Within DFT (r2SCAN), Al1 C1 Mn3 in Pnma, orthorhombic is found to have a theoretical density of 5.77 g cm⁻³, a signed distance to the hull of all other phases (positive above) of 27 meV/atom, an energy of cohesion of 4.34 eV atom⁻¹ and an electronic density of states at the Fermi level N(E_F) of 0.34 per eV per atom.
C2 Sc1 Sn2 Zr3 in P3m1, trigonal was studied in DFT (r2SCAN), where its ρ(300 K) equals 23.0 uOhm cm.
In1 La1 Pt2 in P6₃/mmc, hexagonal was studied in DFT (r2SCAN), where its modulus of rigidity (G) equals 35.9 GPa, its E-modulus equals 96.7 GPa, its Poisson's ratio ν equals 0.35, its theoretical density equals 12.1 g cm⁻³, its K equals 103 GPa and its universal elastic anisotropy (A_U) equals 0.14.
TiW2Mn in F-43m was studied in DFT (r2SCAN), where its theoretical density equals 13.06 g cm⁻³, its signed distance to the hull of all other phases (positive above) equals 101 meV/atom, its energy of cohesion equals 5.96 eV atom⁻¹ and its electronic density of states at the Fermi level N(E_F) equals 0.55 per eV per atom.
Within r2SCAN+rVV10, the Ir (111)/NaF (110) interface (remark: this method failed a lab check: a work of adhesion's change between two substrates) is found to have a W_sep of 0.56 J/m², a W_ad (capped at 2γ_metal) of 0.56 J/m² and a Young contact angle θ_Y of 144 degrees.
Y_Ba in Ba2 O6 Ta1 Y1 in I4/m, tetragonal was studied in r2SCAN with HSE06 band edges (remark: further charges may be stable), where its full width at half maximum of the emission band at 300 K for hole capture at charge 0 equals 0.63 eV.
Within DFT (r2SCAN), O3 Sb1 Sc1 in C2/c, monoclinic is found to have a C44 of 51.8 GPa, a C55 of 59.1 GPa, a C66 of 45.9 GPa, a C15 of -2.1 GPa, a C25 of 4.9 GPa and a C35 of -10.5 GPa.
Rb in Im3̄m, cubic was studied in DFT (PBEsol), where its elastic stiffness constant C44 equals 2.04 GPa and its isotropic Poisson ratio (VRH) equals 0.357. Experiment gives it a C44 of 1.64 GPa (single crystal, 298 K) and a Poisson's ratio of 0.3 (bcc, 298 K).
Within DFT (r2SCAN), Ba2 N15 Rb1 in P2/c, monoclinic is found to have a vibrational free energy at 50 K of 99 meV/atom, a vibrational free energy at 100 K of 96 meV/atom, a vibrational free energy at 200 K of 81 meV/atom, a vibrational free energy at 298 K of 58 meV/atom, a vibrational free energy at 600 K of -43 meV/atom and a vibrational free energy at 1000 K of -227 meV/atom.
Within B1WC, Ag1 C4 P3 in Ima2, orthorhombic is found to have a theoretical smallest direct gap of 0.627 eV and a median optical transition energy of 1.902 eV.
Mo1 Zn3 in Pm3̄m, cubic was studied in hybrid DFT (HSE06), where its theoretical VBM–CBM gap equals 0.00 eV.
L12 Fe₃Al was studied in DFT-LDA, where its magnetization M equals 1.66 μB per atom. Experimentally, Fe3Al (Fm-3m) has a saturation moment per atom of 1.3 μB.
Ni2 P1 Sn1 in Pnma, orthorhombic was studied in DFT (r2SCAN), where its theoretical E_g (with SOC) equals 0.00 eV.
Within DFT (r2SCAN), Ag1 Ca1 O4 P1 in Cmcm, orthorhombic is found to have a band center of the strongest IR absorption of 1027 cm^-1, an intensity of the strongest IR band of 1031 km/mol, a total intensity of the IR-active modes of 4539 km/mol and a highest polar longitudinal optical phonon frequency of 1116 cm^-1.
Within DFT (r2SCAN), Cu3 Hf1 in Pm3̄m, cubic is found to have an enthalpy of formation of 0.12 eV atom⁻¹.
Ba1 Pd2 Sb1 Sn1 in P2₁/m, monoclinic was studied in DFT (r2SCAN), where its absorptive part of the interband relative permittivity at 3 eV equals 5.4 and its absorptive part of the interband relative permittivity at 5 eV equals 7.1.